Compound; Symmetry; Method; Remark; Formation enthalpy [eV per atom]
tetragonal ZnTl₂Cl₂; I4/mmm, tetragonal; PET-MAD-S 1.6 (machine-learned potential); -; -0.65
monoclinic HfZrSn₂Se₂Te₆; Pm, monoclinic; r2SCAN+rVV10; doubtful: it includes the strain energy of another functional's geometry; -0.63
orthorhombic YCo₂Al; Pmma, orthorhombic; DFT-r2SCAN; -; -0.30
CuRhAsO6; P-31c; DFT-r2SCAN; -; -0.90